DFT results

Y6SiSe5 (C2/m) by r²SCAN -> average Bader charge of Y 1.71 e, average Bader charge of Si -2.36 e, average Bader charge of Se -1.58 e
Ca2Mn2C3 (C2/m) by r²SCAN -> average Bader charge of Ca 1.39 e, average Bader charge of Mn 0.85 e, average Bader charge of C -1.49 e
Bi2GaAlO6 (P21/c) by r²SCAN -> average Bader charge of Bi 1.98 e, average Bader charge of Ga 2.01 e, average Bader charge of Al 2.59 e, average Bader charge of O -1.43 e
Fr2FeS2 (Ibam) by r²SCAN+rVV10 -> average Bader charge of Fr 0.78 e, average Bader charge of Fe 0.98 e, average Bader charge of S -1.27 e
CsHICl (Pm) by r²SCAN+rVV10 -> average Bader charge of Cs 0.85 e, average Bader charge of H 0.33 e, average Bader charge of I -0.66 e, average Bader charge of Cl -0.52 e
Ca5In6 (Immm) by r²SCAN -> average Bader charge of Ca 1.29 e, average Bader charge of In -1.07 e
NaMnO2 (Pmmn) by r²SCAN+U -> average Bader charge of Na 0.87 e, average Bader charge of Mn 1.76 e, average Bader charge of O -1.31 e
C28H32CdN2O4P2S4 (P-1) by r²SCAN+rVV10 -> average Bader charge of N -1.33 e, average Bader charge of H 0.06 e, average Bader charge of Cd 1.12 e, average Bader charge of C 0.12 e, average Bader charge of P 2.57 e, average Bader charge of O -1.26 e
Cs2TlScS4 (Fddd) by r²SCAN+rVV10 -> average Bader charge of Cs 0.83 e, average Bader charge of Tl 0.80 e, average Bader charge of Sc 1.76 e, average Bader charge of S -1.05 e
PdAsSe3 (P21/m) by r²SCAN+rVV10 -> average Bader charge of Pd 0.27 e, average Bader charge of As 0.53 e, average Bader charge of Se -0.27 e
costibite CoSbS by r²SCAN -> average Bader charge of Co 0.22 e, average Bader charge of Sb 0.55 e, average Bader charge of S -0.76 e
Cs3Pb4F12 (Im-3m) by r²SCAN -> average Bader charge of Cs 0.92 e, average Bader charge of Pb 1.69 e, average Bader charge of F -0.79 e
Li2AgTcCl8 (C2/m) by r²SCAN -> average Bader charge of Li 0.92 e, average Bader charge of Ag 0.84 e, average Bader charge of Tc 1.74 e, average Bader charge of Cl -0.55 e
Na2CaCeBr8 (P2/m) by r²SCAN+rVV10 -> average Bader charge of Na 0.88 e, average Bader charge of Ca 1.57 e, average Bader charge of Ce 2.07 e, average Bader charge of Br -0.67 e
Pd8AgZn2 (C2/m) by r²SCAN -> average Bader charge of Pd -0.16 e, average Bader charge of Ag 0.14 e, average Bader charge of Zn 0.55 e
UO2Br2 (Pnma) by r²SCAN -> average Bader charge of U 2.84 e, average Bader charge of O -0.92 e, average Bader charge of Br -0.51 e
CsCo2PuCl8 (R32) by r²SCAN+U -> average Bader charge of Cs 0.90 e, average Bader charge of Co 1.23 e, average Bader charge of Pu 2.10 e, average Bader charge of Cl -0.68 e
La2CuAlS5 (Cmc21) by r²SCAN -> average Bader charge of La 1.91 e, average Bader charge of Cu 0.45 e, average Bader charge of Al 2.34 e, average Bader charge of S -1.32 e
Ca2Ag4Zn3In (P-4m2) by r²SCAN -> average Bader charge of Ca 1.43 e, average Bader charge of Ag -0.66 e, average Bader charge of Zn -0.10 e, average Bader charge of In 0.09 e
Mg3Rh5Si6 (Pmmn) by r²SCAN -> average Bader charge of Mg 1.62 e, average Bader charge of Rh -1.59 e, average Bader charge of Si 0.51 e
PdGeTeS2 (C2/m) by r²SCAN+rVV10 -> average Bader charge of Pd 0.10 e, average Bader charge of Ge 1.12 e, average Bader charge of Te 0.13 e, average Bader charge of S -0.68 e
La3Ni2Rh6Pt (R-3m) by r²SCAN -> average Bader charge of La 1.48 e, average Bader charge of Ni -0.06 e, average Bader charge of Rh -0.56 e, average Bader charge of Pt -0.98 e
ZnNb2Se4 (C2/m) by r²SCAN -> average Bader charge of Zn 0.88 e, average Bader charge of Nb 1.33 e, average Bader charge of Se -0.89 e
C12H8Br2CuN4Se2 (P-1) by r²SCAN+rVV10 -> average Bader charge of Cu 0.96 e, average Bader charge of C 0.17 e, average Bader charge of N -1.20 e, average Bader charge of H 0.08 e, average Bader charge of Se 1.13 e, average Bader charge of Br -0.56 e